r2SCAN meta-GGA gives the (4-11) surface of SrMg8Hg3Se12 in P1 a surface energy per unit area of 0.42 J/m².
rVV10 gives a 2D sheet of InSbSe3 in P3m1 (2 layers) a cleavage energy of 0.41 J/m².
r²SCAN+D3(BJ) predicts that C36H22Br3N10 in P-1 (at 0.5 GPa) has a total magnetic moment per atom of 0.00 μB/atom.
r2SCAN meta-GGA predicts that V2Ir5Pd in Amm2 has an electronic density of states at the Fermi level N(EF) of 0.51 per eV per atom.